| Crystal | Symmetry | Case | Method | Remark | Result |
|---|---|---|---|---|---|
| TiTa3Ir4 | No. 123 | - | r2SCAN | - | states at Fermi level with spin-orbit coupling 0.67 per eV per atom; cohesive energy with spin-orbit coupling 7.32 eV/atom |
| Ni2Si | P-62m | - | r2SCAN | metallic, and in good metals electrons carry most of the heat | electronic thermal conductivity by Wiedemann Franz at 300 K 54 W/(m K); bulk over shear modulus 2.73; longitudinal sound speed 6.55 km/s; transverse sound speed 3.25 km/s; mean sound speed 3.65 km/s; Debye temperature 492 K; minimum lattice thermal conductivity 1.5 W/(m K) |
| In2Te5 | C2/m | sheet, 2 layers | r2SCAN+D3(BJ) | - | cleavage energy 0.32 J/m² |
| K2Pr2IrO7 | R-3c | - | r2SCAN | 4f levels left out | energy above hull 0.0 meV/atom; density 6.14 g/cm³; net moment without 4f moments 0.00 μB per formula unit; formation energy with spin-orbit coupling -2.269 eV/atom |